Calculated properties

compound  symmetry  functional  remark  total spin moment [μB per formula unit]
disodium ditungstate  P-1  r2SCAN+rVV10  -  0.00
LiTi₂Ru  Fm-3m  DFT (r2SCAN)  -  0.00
Cs₂LiCrCl₆  Fm-3m  r2SCAN+rVV10  -  0.00
YSc₂N₃  P-3m1  r2SCAN+rVV10  -  0.00
hexagonal YAlO3  P63/mmc  DFT (r2SCAN)  -  0.00
Ba₃Ru₂SnO₉  Cmmm  DFT (PBE)  another spin order may be lower  4.21
LaYFeVO₆  P2₁  r2SCAN+U  -  3.0
CoPdCu  P-3m1  LAK  another spin order may be lower  2.14
NaBa₂WO₅(OH)  Cm  DFT (r2SCAN)  -  0.00
CaGeAs  P4/nmm  r2SCAN+rVV10  -  0.00
CsK₂CeF₆  R3  r2SCAN+U  -  1.0
Zr₄SiC₂N₃  P3m1  DFT (r2SCAN)  -  0.00